compound & symmetry & case & functional & energy relative to the unstrained cell [meV/atom] & mean in-plane stress, positive in tension [GPa] \\
\hline
ordered Ga0.75Al0.25P & No. 115 & (001)-plane biaxial strain: +0.75% & DFT (PBEsol) & 0.825 & 1.007 \\